DFT results

| Compound | Space group | System | Method | Remark | Result |
|---|---|---|---|---|---|
| Ba$_3$Cr$_2$S$_6$ | R$\bar{3}$c, No. 167 | - | r²SCAN | - | elastic constant (C11) 108 GPa; elastic constant (C12) 38.0 GPa; elastic constant (C13) 29.1 GPa; elastic constant (C33) 116 GPa; elastic constant (C44) 27.6 GPa; elastic constant (C14) 5.0 GPa |
| BiCuF$_6$ | R$\bar{3}$, No. 148 | - | HSE | - | electronic permittivity 3.86; refractive index 1.97; birefringence 0.093; reflectance below the gap 0.106; electronic polarisability 13.4 Å³ per formula unit |
| Au$_4$In$_7$Bi | P$\bar{4}$3m, No. 215 | neutral Au$_{i}$ center, 24-atom cell, from the pure elements | AM05 | doubtful: it includes the strain energy of another functional's geometry | formation energy 0.60 eV |
| tetragonal Nb$_4$O$_5$ (101)/monoclinic GeS$_2$ (001) | - | - | r2SCAN+rVV10 | - | shortest distance across 2.32 Å; interface dipole -1.80 eV |